DFT results

We ran DFT (r2SCAN) on La2Ag3Sn6 (Cmcm, orthorhombic) and found that its unit cell volume is 1140 Å³ and its number of atoms in the cell is 44.

We ran DFT (r2SCAN) on spinel Sn3N4 (Fd-3m) and found that its unit cell volume (Z = 8) is 740.3 Å³.

When KNa11Al4F24 (R3) is calculated with DFT (r2SCAN), the unit cell volume (hexagonal axes, 120 atoms) is 1451 Å³ and the volume per atom is 12.09 Å³.

When Co2Cu (P-3m1, trigonal) is calculated with DFT (PBE), the unit cell volume (Z = 1) is 33.76 Å³ and the volume per atom is 11.25 Å³.

We ran DFT (r2SCAN) on MnRh3Si2 (P21/m) and found that its unit cell volume is 163.9 Å³ and its number of atoms in the cell is 12.

We ran DFT (r2SCAN) on YCd2SbO6 (R3, rhombohedral) and found that its unit cell volume (hexagonal axes) is 395.0 Å³, its number of formula units Z is 3 and its volume per atom is 13.17 Å³.

We ran r²SCAN+rVV10 on CsPuCl4 (P2_1/c, monoclinic) and found that its unit cell volume (12 atoms) is 399.7 Å³.

When ordered Si0.1Ge0.9 (R3m, rhombohedral) is calculated with DFT (PBEsol), the unit cell volume (hexagonal axes, 30 atoms) is 675.2 Å³.

When theta-TaN (P-6m2) is calculated with MS2, the unit cell volume (Z = 1) is 21.38 Å³.

We ran DFT (PBEsol) on RbLuF4 (R-3m, rhombohedral) and found that its unit cell volume (hexagonal axes) is 292.9 Å³ and its number of atoms in the cell is 18.

We ran DFT (PBE) on YScO3 (P6_3/mmc, hexagonal) and found that its unit cell volume (10 atoms) is 137.7 Å³.

We ran DFT (r2SCAN) on MnAlO3 (R-3, rhombohedral) (remark: not the ground state) and found that its unit cell volume (hexagonal axes) is 280.0 Å³ and its number of formula units Z is 6.

We ran hybrid DFT (HSE06) on K2SrMg2S4 (C2/m, monoclinic) and found that its unit cell volume (18 atoms) is 491.9 Å³.

When LiIn2BiS2 (I-4m2) is calculated with DFT (r2SCAN), the unit cell volume (12 atoms) is 326.7 Å³ and the volume per atom is 27.22 Å³.

When cubic Laves phase LaPt2 is calculated with AM05, the unit cell volume is 462.2 Å³, the number of atoms in the cell is 24 and the volume per atom is 19.26 Å³.

We ran DFT (r2SCAN) on CaFe2O3 (Immm, orthorhombic) and found that its unit cell volume is 133.1 Å³ and its number of atoms in the cell is 12.